| Crystal | Symmetry | Functional | Result |
|---|---|---|---|
| Ra<sub>2</sub>CaTe<sub>3</sub> | P-3m1, #164 | r2SCAN+rVV10 | EFG tensor eigenvalue V<sub>zz</sub> for Ra -5.11 ×10²¹ V/m²; asymmetry parameter of the electric field gradient at Ra 0.00; EFG tensor eigenvalue V<sub>zz</sub> for Ca 0.66 ×10²¹ V/m²; asymmetry parameter of the electric field gradient at Ca 0.00; magnitude of e²qQ/h at the Ca site 0.648 MHz; highest Ca NQR frequency 0.139 MHz |
| Mg<sub>2</sub>IrAu | P4/mmm, #123 | DFT (r2SCAN) | EFG tensor eigenvalue V<sub>zz</sub> for Mg 1.31 ×10²¹ V/m²; asymmetry parameter of the electric field gradient at Mg 0.82; magnitude of e²qQ/h at the Mg site 6.31 MHz; highest Mg NQR frequency 1.72 MHz |
| Y<sub>2</sub>Fe<sub>2</sub>Co<sub>15</sub> | R-3m, #166 | DFT (r2SCAN) | EFG tensor eigenvalue V<sub>zz</sub> for Y 3.22 ×10²¹ V/m²; asymmetry parameter of the electric field gradient at Y 0.00; EFG tensor eigenvalue V<sub>zz</sub> for Fe 0.67 ×10²¹ V/m²; asymmetry parameter of the electric field gradient at Fe 0.00 |
| Rb<sub>3</sub>WH<sub>7</sub> | Fmm2, #42 | DFT (r2SCAN) | EFG tensor eigenvalue V<sub>zz</sub> for W 19.1 ×10²¹ V/m²; asymmetry parameter of the electric field gradient at W 0.09 |
| YCo<sub>2</sub> | P6/mmm, #191 | DFT (r2SCAN) | EFG tensor eigenvalue V<sub>zz</sub> for Y -4.37 ×10²¹ V/m²; asymmetry parameter of the electric field gradient at Y 0.00; EFG tensor eigenvalue V<sub>zz</sub> for Co 2.96 ×10²¹ V/m²; asymmetry parameter of the electric field gradient at Co 0.00; magnitude of e²qQ/h at the Co site 30.1 MHz; highest Co NQR frequency 6.44 MHz |
| UMnGa5 | P4/mmm | DFT (r2SCAN) | EFG tensor eigenvalue V<sub>zz</sub> for Mn -0.90 ×10²¹ V/m²; asymmetry parameter of the electric field gradient at Mn 0.00; magnitude of e²qQ/h at the Mn site 7.20 MHz; highest Mn NQR frequency 2.16 MHz |
| C16H14CuI2N2O5 | P-1 | r2SCAN+rVV10 | EFG tensor eigenvalue V<sub>zz</sub> for Cu -13.1 ×10²¹ V/m²; asymmetry parameter of the electric field gradient at Cu 0.97; magnitude of e²qQ/h at the Cu site 69.8 MHz; highest Cu NQR frequency 40.1 MHz |
| Ti<sub>3</sub>Ni<sub>4</sub>Zn<sub>2</sub> | P-3m1, #164 | DFT (r2SCAN) | EFG tensor eigenvalue V<sub>zz</sub> for Zn -1.08 ×10²¹ V/m²; asymmetry parameter of the electric field gradient at Zn 0.00; magnitude of e²qQ/h at the Zn site 3.17 MHz; highest Zn NQR frequency 0.951 MHz |
| Fe<sub>2</sub>Co | Cmmm, #65 | DFT (r2SCAN) | EFG tensor eigenvalue V<sub>zz</sub> for Co -1.49 ×10²¹ V/m²; asymmetry parameter of the electric field gradient at Co 0.03; magnitude of e²qQ/h at the Co site 15.1 MHz; highest Co NQR frequency 3.24 MHz |
| EuNiAl4Si2 | P4/mmm | DFT (r2SCAN) | EFG tensor eigenvalue V<sub>zz</sub> for Eu 5.97 ×10²¹ V/m²; asymmetry parameter of the electric field gradient at Eu 0.00; magnitude of e²qQ/h at the Eu site 130 MHz; highest Eu NQR frequency 39.1 MHz; EFG tensor eigenvalue V<sub>zz</sub> for Ni 0.74 ×10²¹ V/m²; asymmetry parameter of the electric field gradient at Ni 0.00 |
| K<sub>3</sub>Tl<sub>3</sub>CrBr<sub>8</sub> | C2/m, #12 | r2SCAN+U+rVV10 | EFG tensor eigenvalue V<sub>zz</sub> for Cr -7.42 ×10²¹ V/m²; asymmetry parameter of the electric field gradient at Cr 0.01; magnitude of e²qQ/h at the Cr site 26.9 MHz; highest Cr NQR frequency 13.5 MHz |
| Tl<sub>2</sub>PdCl<sub>4</sub> | P4/mmm, #123 | r2SCAN+rVV10 | EFG tensor eigenvalue V<sub>zz</sub> for Tl 3.41 ×10²¹ V/m²; asymmetry parameter of the electric field gradient at Tl 0.96; EFG tensor eigenvalue V<sub>zz</sub> for Cl 16.1 ×10²¹ V/m²; asymmetry parameter of the electric field gradient at Cl 0.10; magnitude of e²qQ/h at the Cl site 31.7 MHz; highest Cl NQR frequency 15.9 MHz |